Calculated properties

## K2TeO3 in P-3, N on O's site, in the growth that favours it most
r²SCAN with HSE06 band edges results
defect formation energy at mid-gap: 3.88 eV

## Mg₄ZnO₅ in C2/m, no. 12, substitutional lithium impurity at the magnesium site, 4i site at (0.2, 0, 0.8), under the growth conditions most favorable for the defect
r²SCAN with HSE06 band edges results
remark: further charges may be stable
defect formation energy at mid-gap: -0.51 eV

## CdGa₄As₄S in R3m, no. 160, arsenic antisite on the sulfur site, at the allowed chemical potentials that minimize its formation energy
r²SCAN with HSE06 band edges results
defect formation energy at mid-gap: 0.37 eV

## pyrochlore Y₂Ge₂O₇ in Fd-3m, no. 227, yttrium vacancy, at the allowed chemical potentials that minimize its formation energy
r²SCAN with HSE06 band edges results
defect formation energy at mid-gap: 1.98 eV

## CaGa₂As₂ in R-3m, no. 166, substitutional sulfur impurity at the arsenic site, at the allowed chemical potentials that minimize its formation energy
r²SCAN with HSE06 band edges results
defect formation energy at mid-gap: 2.15 eV

## Cs₂Pd(N₃)₄ in P2₁/c, no. 14, nitrogen vacancy, 4e (0.16, 0.68, 0.63), μi from equilibrium with the host's decomposition phases
r²SCAN with HSE06 band edges results
remark: Its formation energy is below zero at every Fermi level, so either the crystal takes up this defect in bulk, or a competing phase that would limit it isn't listed
defect formation energy at mid-gap: -1.05 eV

## Cu2BeSiSe4 in I-42m, Be on Si's site, in the growth that favours it most
r²SCAN with HSE06 band edges results
remark: further charges may be stable
defect formation energy at mid-gap: 0.38 eV

## La₃Cu₃Bi₄ in I-43d, no. 220, interstitial lanthanum, at the allowed chemical potentials that minimize its formation energy
r²SCAN+rVV10 with HSE06 band edges results
remark: further charges may be stable
defect formation energy at mid-gap: 6.20 eV

## forsterite (Mg₂SiO₄) in Pnma, no. 62, substitutional manganese impurity at the magnesium site, 4c site (0.22, 0.25, 0.49), most favorable growth conditions for this defect
r²SCAN with HSE06 band edges results
defect formation energy at mid-gap: -0.03 eV

## Ca₄As₃ in Pbam, no. 55, substitutional nitrogen impurity at the arsenic site, 8i site at (0.16, 0.18, 0.23), under the growth conditions most favorable for the defect
r²SCAN+rVV10 with HSE06 band edges results
remark: further charges may be stable
defect formation energy at mid-gap: 1.31 eV

## SnTe in Pnma, no. 62, substitutional fluorine impurity at the tellurium site, at the allowed chemical potentials that minimize its formation energy
r²SCAN+rVV10 with HSE06 band edges results
defect formation energy at mid-gap: 1.02 eV

## AgCu2TaSe4 in P-42m, V on Ta's site, in the growth that favours it most
r²SCAN+rVV10 with HSE06 band edges results
defect formation energy at mid-gap: 0.24 eV

## C14H10N6S4Zn in P21212, C vacancy, site 4c at 0.1 0.3 0.12, in equilibrium with the phases into which the crystal would decompose
r²SCAN+rVV10 with HSE06 band edges results
remark: further charges may be stable
defect formation energy at mid-gap: 0.53 eV

## Lu₂Ge₂O₇ in P-1, no. 2, oxygen vacancy, 2i site at (0.04, 0.9, 0.64), under the growth conditions most favorable for the defect
r²SCAN with HSE06 band edges results
remark: further charges may be stable
defect formation energy at mid-gap: 0.62 eV

## Ho₂Si₄CN₆ in P2₁/c, no. 14, silicon vacancy, 4e position (0.18, 0.23, 0.66), grown under conditions most conducive to this defect
r²SCAN with HSE06 band edges results
remark: further charges may be stable
defect formation energy at mid-gap: 6.64 eV

## ScAlTeO₆ in P-31c, no. 163, substitutional antimony impurity at the tellurium site, at the allowed chemical potentials that minimize its formation energy
r²SCAN with HSE06 band edges results
remark: further charges may be stable
defect formation energy at mid-gap: 0.46 eV